At the r2SCAN+U level, double perovskite Ba2CoWO6 (at 300 kelvin) shows a third- to second-order force ratio F3/F2 in percent at classical thermal displacements of 16, a percentage share of four-phonon interactions in the scattering of heat-conducting phonons of 7 and an off-diagonal contribution to lattice thermal conductivity in percent of 5. At the r2SCAN+rVV10 level, Ga1 In3 Sb4 (space group I-42m) shows a bulk modulus B of 48 GPa. According to DFT-r2SCAN, Ge3 La7 (space group P63mc) has a fractional change in magnetic moment per fractional change in volume of 1.73 and a bulk modulus of 41.1 GPa. At the r2SCAN shifted to the HSE06 gap level, BaRh2(SeO3)4 (space group P2/c) shows a refractive index at 589 nm at 16° to the c axis of 2.09, a n (λ = 589 nm, E at 57° to a) of 2.14 and a refractive index n along [010] at λ = 589 nm of 2.19. According to SevenNet-l3i5 (machine-learned potential), Ni1 O6 Pt1 Sr2 (space group R-3) (remark: without LO-TO splitting) has an ω_max(Γ) of 585 cm⁻¹. At the r2SCAN+U level, Cr1 F4 K1 (space group Cmcm) shows a principal component of the electric field gradient at the potassium site of -1.79 ×10²¹ V/m², an asymmetry parameter of the electric field gradient at K of 0.66, a magnitude of the K quadrupole coupling constant of 2.62 MHz, a highest K NQR frequency of 1.40 MHz, a principal component of the electric field gradient at the chromium site of -6.26 ×10²¹ V/m² and an asymmetry parameter of the electric field gradient at Cr of 0.02. According to r2SCAN+rVV10, Bi7 Te1 (space group R-3m) has an intermediate principal plasma energy normalized to the largest of 1, a flat-surface solar absorptance of 28 %, a visible light transmittance of a film 10 nm thick of 12 %, a plasmonic FOM (−Re ε/Im ε) at 633 nm of 0.67, a reflectivity at 633 nm of 77 % and a polarization contrast in reflectance at 633 nm of 1 points. At the r2SCAN+U level, the (100) facet of spinel MnRh2O4 (terminated by a half layer of Mn over 2 O) shows a mean E_surf of 1.74 J/m^2, a filled surface-state position with respect to the VB maximum of 0.56 eV, a lowest empty surface level below the bottom of the conduction band of 0.30 eV and a half the trace of the mean surface stress tensor (tensile positive) of -0.1 N/m. According to DFT-r2SCAN, Cu1 Ga4 Rh3 (space group I4/mmm) has an imaginary part of the interband dielectric function at 0.5 eV of 73, an imaginary part of the interband dielectric function at 0.75 eV of 37, an imaginary part of the interband dielectric function at 1 eV of 32, an imaginary part of the interband dielectric function at 1.25 eV of 37, an imaginary part of the interband dielectric function at 1.5 eV of 32 and an imaginary part of the interband dielectric function at 2 eV of 15. At the DFT-r2SCAN level, ScZr2Zn9 (space group R-3m) shows a modulus of elasticity in shear of 57.3 GPa, an elastic modulus (E) of 146 GPa, a ν of 0.27, a volumetric mass density of 7.02 g/cm^3, a bulk modulus of 106 GPa and a universal anisotropy index A^U of 0.02. According to DFT-r2SCAN, O8 Ru2 Ta1 V1 (space group Imm2) (-1.2% equibiaxial strain in (010)) has a volume per atom of 10.4 Å^3/atom. According to r2SCAN+DMFT at 600 K with a fixed double counting, paramagnetic, Mn5 Ni1 Si6 (space group P21) (double counting: fixed, bands: r2scan, kelvin: 600) has a band gap of the paramagnetic state from DMFT of 0.0 eV and a largest dynamically screened local magnetic moment along a single axis in the paramagnetic phase (DMFT) of 0.65 Bohr magnetons. At the HSE06+BSE level, I1 O6 Pt1 Rb1 (space group P312) (+1.6% equibiaxial strain in (11-20)) shows an energy of the lowest optically active exciton of 3.132 eV. At the PBEsol+D3(BJ) level, Cd1 Pb1 Se1 Te1 (space group P4/nmm) (P = 4 GPa) (remark: doubtful: the result may owe much to the strain of another method's geometry) shows a reflectivity at 589 nm of 59.22 %, a refractive index at a wavelength of 589 nm of 5.079 and a k at 589 nm of 3.586. According to DFT-r2SCAN, ZrGe2 on InGaAs2(001) has an interface energy per unit area of -0.19 J/m^2. According to r2SCAN+U, Cr1 F5 Sc1 (space group P-1) has a volumetric mass density of 3.04 g/cm^3 and an E_hull (compound itself excluded from the hull) of 26 meV per atom. At the DFT-r2SCAN level, Cr1 Fe6 Ge1 (space group P4/mmm) shows a CIE L* of 84, a CIELAB a* (+ red, − green) of -2, a b* of 6 and a CIE 1976 a,b chroma of 7. According to DFT-r2SCAN, Al3 Zr2 (space group Fdd2) has a mean Bader basin volume V_Bader of Zr of 17.1 Å^3 and a mean Bader basin volume V_Bader of Al of 19.6 Å^3. At the DFT-r2SCAN level, Fe3 Pt1 (space group Pmmm) shows an E_form of -0.18 eV/atom. According to MS1, Fe3 Ni1 (space group P2/m) has a magnetic moment of 2.16 μB per atom. According to DFT-r2SCAN, Fe1 Ir1 V6 (space group Pm-3) (remark: metallic, and in good metals electrons carry most of the heat) has a bulk-to-shear modulus ratio of 1.93, a longitudinal sound velocity of 6.49 km/s, a transverse acoustic velocity of 3.59 km/s, a Debye sound velocity vD of 4.00 km/s, a Debye temperature (ΘD) of 506 K and a minimum lattice thermal conductivity of 1.4 W/m-K. At the DFT-PBEsol level, As1 Ga4 P2 Sb1 (space group Pm) shows an E_form of -0.26 eV/atom. According to DFT-r2SCAN, amorphous Al74Y16B10 oxynitride with 49% N (remark: a learned potential made the glass) has a zero-frequency dielectric constant of 10.846. At the r2SCAN+DMFT at 600 K with a fixed double counting level, Co1 Ga3 Li2 Pt6 (space group I4/mmm) (double counting: fixed, bands: r2scan, kelvin: 600) shows a spectral weight on magnetic ions normalised to the total at the poorer edge of the DMFT energy gap, assigned 0 if there is no gap or a broad band sets it of 0.00 %. According to r2SCAN+rVV10, C20H20N2O8Zn (space group P-1) has an elastic tensor component C11 of 30.6 GPa, an elastic tensor component C12 of 12.9 GPa, an elastic tensor component C13 of 18.3 GPa, an elastic tensor component C22 of 26.0 GPa, an elastic tensor component C23 of 23.8 GPa and an elastic tensor component C33 of 71.2 GPa. At the DFT-r2SCAN level, Au3 La4 Sn1 (space group Pmm2) shows a ρ × λ (worst axis) of 50.1 ×10⁻¹⁶ Ω m² and a current spin polarization of -6 %. According to r2SCAN with HSE06 band edges, C_O in Mg3 Nb6 O11 (space group P-3m1) (Wyckoff position 3f (0.5, 0, 0.5)) (remark: further charges may be stable) has an acceptor ionization energy (−1/0) of 0.77 eV, a transition level ε(−1/0) measured down from the CBM of 0.46 eV and a transition level ε(−2/−1) measured from the VBM of 1.07 eV. At the r2SCAN+rVV10 level, the (010) facet of Sr2Sn(Se4)(OH)6·6H2O (space group P-1) (terminated by H over a half layer of O and H) shows a calculated forbidden gap width at the crystal surface of 0.81 eV. At the DFT-r2SCAN level, Mg1 O6 Pd1 Pt2 (space group Cmmm) shows a one-dimensional rms displacement of Mg atoms at 298 K of 0.091 Å, a one-dimensional rms displacement of Pd atoms at 298 K of 0.055 Å, a one-dimensional rms displacement of Pt atoms at 298 K of 0.050 Å and a one-dimensional rms displacement of O atoms at 298 K of 0.068 Å. At the DFT-r2SCAN level, Cu2 Mn1 S4 Zn1 (space group I-42m) shows a magnetic moment of 0.38 μB per atom. At the DFT-r2SCAN level, high-pressure orthorhombic iron tetraphosphide (at 300 kelvin) shows a median free path of the heat carriers of 67 nm, a median heat-carrier speed of 4.5 km/s and a median τ of heat-carrying phonons of 15 ps. At the DFT-r2SCAN level, a Cl_O-Ga_Zr pair in monoclinic zirconia (remark: the host may rearrange around Cl_O–Ga_Zr(+4)) shows a transition level ε(0/+4) measured from the VBM of -0.01 eV.